## cubic intermetallic Co₂₈Al in I4̄3m
r²SCAN results
states at the Fermi level per eV per atom of its element (Co 3d): 0.54
states at the Fermi level per eV per atom of its element (Al 3p): 0.28

## monoclinic calcium gold antimonide Ca₅Au₂Sb₅ in C2/m
r2SCAN+rVV10 results
states at the Fermi level per eV per atom of its element (Ca 3d): 0.21
states at the Fermi level per eV per atom of its element (Au 5d): 0.062
states at the Fermi level per eV per atom of its element (Sb 5s): 0.008
states at the Fermi level per eV per atom of its element (Sb 5p): 0.43

## monoclinic IrTe₂S₆ in C2/m
r2SCAN+rVV10 results
states at the Fermi level per eV per atom of its element (Ir 5d): 0.28
states at the Fermi level per eV per atom of its element (Te 5s): 0.085
states at the Fermi level per eV per atom of its element (Te 5p): 0.050
states at the Fermi level per eV per atom of its element (S 3p): 0.20

## monoclinic intermetallic Ba₈NiCu₂ in C2/m
r2SCAN+rVV10 results
states at the Fermi level per eV per atom of its element (Ba 5d): 0.76
states at the Fermi level per eV per atom of its element (Ni 3d): 0.15
states at the Fermi level per eV per atom of its element (Cu 3d): 0.038

## orthorhombic intermetallic Ni₅Pt₇ in Pmmm
r²SCAN results
states at the Fermi level per eV per atom of its element (Ni 3d): 1.06
states at the Fermi level per eV per atom of its element (Pt 5d): 0.83

## orthorhombic intermetallic Hf₂Rh₂Al in Immm
r²SCAN results
states at the Fermi level per eV per atom of its element (Hf 5d): 1.03
states at the Fermi level per eV per atom of its element (Rh 4d): 0.30
states at the Fermi level per eV per atom of its element (Al 3p): 0.41

## tetragonal intermetallic BaNi₂Sn₂ in P4/nmm
r²SCAN results
states at the Fermi level per eV per atom of its element (Ba 5d): 0.56
states at the Fermi level per eV per atom of its element (Ni 3d): 0.66
states at the Fermi level per eV per atom of its element (Sn 5s): 0.040
states at the Fermi level per eV per atom of its element (Sn 5p): 0.59

## Ti3Ni7 in C2/m
r²SCAN results
states at the Fermi level per eV per atom of its element (Ti 3d): 0.80
states at the Fermi level per eV per atom of its element (Ni 3d): 0.34